PdFe2 in #139 / GGA-PBEsol / magnetic moment: 5.91 μB per formula unit
Zr2FeIn3 in #194 / LDA+SOC (remark: not the ground state) / total spin moment per formula unit: 1.34 μB
Heusler Co2NbAl in Fm-3m / r2SCAN+rVV10 / magnetic moment: 2.0 μB/formula unit
Li2BiTaO6 in #13 / r2SCAN+rVV10 / net magnetic moment: 0.00 μB per formula unit
VPd3 in #69 / GGA-PBEsol / net moment: 0.00 μB/formula unit
Ni13In9 in C2/m / r²SCAN / total magnetization: 0.00 μB per formula unit
Mg3FeAl9As5 in #189 / GGA-PBE / total magnetic moment per formula unit: 0.00 μB
Cs3F5 in #43 / r²SCAN / total spin moment: 0.00 μB/formula unit